DFT results

Task: estimate the MACE-MPA-0 (machine-learned potential) result for tetragonal CsAgCl2 (P4/mmm).
Answer: unit cell volume 134.2 Å³, number of atoms in the cell 4 and volume per atom 33.56 Å³

Task: estimate the r²SCAN result for hexagonal KBaAlF6 (P63mc).
Answer: unit cell volume 253.8 Å³, number of atoms in the cell 18 and volume per atom 14.10 Å³

Q: What does r²SCAN give for TiFeSb (P63mc) (remark: doubtful)?
A: The unit cell volume is 104.0 Å³ and the number of formula units Z is 2.

Task: estimate the r²SCAN result for sulvanite Cu3VS4.
Answer: unit cell volume 156.2 Å³, number of atoms in the cell 8 and volume per atom 19.53 Å³

Q: What does rMS-RPBEl give for tetragonal Fr2GeCl4 (I4/mmm)?
A: The unit cell volume is 540.4 Å³ and the number of formula units Z is 2.

Task: estimate the PBEsol result for AsTaO2Se2 (Cmmm).
Answer: unit cell volume (Z = 2) 205.9 Å³

Q: What does r²SCAN give for monoclinic Ti2Ni2GeSi (P21/m)?
A: The unit cell volume is 160.2 Å³, the number of atoms in the cell is 12 and the volume per atom is 13.35 Å³.

Q: What does HSE06 give for In6N2P2SbAs (P1)?
A: The unit cell volume is 280.3 Å³ and the number of formula units Z is 1.

Q: What does PW91 give for tetragonal Fe (iron) (I4/mmm)?
A: The unit cell volume is 21.28 Å³ and the number of atoms in the cell is 2.

Task: estimate the r²SCAN result for monoclinic PtBe16Sn8Ge7As32 (P2).
Answer: unit cell volume 1341 Å³, number of formula units Z 1 and volume per atom 20.95 Å³

Q: What does GFN1-xTB (tight binding) give for orthorhombic Pb2SeTe (Pmm2)?
A: The unit cell volume is 115.8 Å³, the number of formula units Z is 1 and the volume per atom is 28.95 Å³.

Task: estimate the r²SCAN result for LiAg3Ir2O6 (C2/m).
Answer: unit cell volume 303.8 Å³, number of formula units Z 2 and volume per atom 12.66 Å³

Task: estimate the r²SCAN result for cubic MgHf7O6N6 (Pa-3).
Answer: unit cell volume 993.6 Å³ and number of atoms in the cell 80

Task: estimate the r²SCAN result for Ag2RuO2(AsO4) (P-1).
Answer: unit cell volume 271.8 Å³ and number of formula units Z 2

Task: estimate the RPBE result for Al3InN4 (P3m1).
Answer: unit cell volume 96.56 Å³ and number of formula units Z 1

Task: estimate the r²SCAN result for TbAlGeTe (P3m1).
Answer: unit cell volume (Z = 1) 106.3 Å³ and volume per atom 26.57 Å³

Q: What does MACE-MPA-0+D3(BJ) (machine-learned potential) give for monoclinic HfZr2TiO8 (Pm)?
A: The unit cell volume is 244.1 Å³, the number of atoms in the cell is 12 and the volume per atom is 20.34 Å³.

Task: estimate the MACE-MPA-0 (machine-learned potential) result for stannite-type silver zinc tin sulfide.
Answer: unit cell volume (16 atoms) 378.1 Å³ and volume per atom 23.63 Å³

Q: What does r²SCAN+U give for rhombohedral Fe8TiO14 (R3)?
A: The unit cell volume (hexagonal axes) is 2136 Å³ and the number of formula units Z is 9.

Task: estimate the SevenNet-0+D3(BJ) (machine-learned potential) result for monoclinic Pb3Zr2TiO9 (Pm).
Answer: unit cell volume (Z = 1) 214.3 Å³

Q: What does PET-OMAD-S+D3(BJ) (machine-learned potential) give for monoclinic Ag2I4BrCl (Pm)?
A: The unit cell volume (8 atoms) is 243.7 Å³ and the volume per atom is 30.46 Å³.

Q: What does PBEsol give for tetragonal Ba2TiSnS6 (P4mm)?
A: The unit cell volume is 243.2 Å³ and the number of formula units Z is 1.

Task: estimate the r²SCAN result for MgGaI3 (Pnma).
Answer: unit cell volume (Z = 4) 727.4 Å³

Task: estimate the r²SCAN result for hexagonal ZrScInC (P-6m2).
Answer: unit cell volume 147.9 Å³, number of formula units Z 2 and volume per atom 18.48 Å³

Task: estimate the r²SCAN+rVV10 result for cubic Ca2Rh6B (Fm-3m).
Answer: unit cell volume (36 atoms) 532.8 Å³ and volume per atom 14.80 Å³

Q: What does r²SCAN give for AlCu (P4/mmm)?
A: The unit cell volume is 25.97 Å³ and the number of formula units Z is 1.

Task: estimate the PBE result for monoclinic CSi2 (C2/m).
Answer: unit cell volume (Z = 4) 161.6 Å³

Task: estimate the r²SCAN+U result for triclinic CaMn4O8 (P-1).
Answer: unit cell volume (Z = 1) 164.7 Å³

Q: What does HSE06 give for CsCuF4 (I4/mcm)?
A: The unit cell volume is 384.0 Å³ and the number of formula units Z is 4.

Q: What does PET-OMat-S+D3(BJ) (machine-learned potential) give for rhombohedral BeCdSSe (R3m)?
A: The unit cell volume (hexagonal axes, Z = 3) is 248.0 Å³ and the volume per atom is 20.67 Å³.

Task: estimate the PBE result for hexagonal ZnTe (zinc telluride) (P6422).
Answer: unit cell volume (6 atoms) 159.8 Å³

Task: estimate the r²SCAN result for cubic PaRu2In (Fm-3m).
Answer: unit cell volume 294.2 Å³ and number of atoms in the cell 16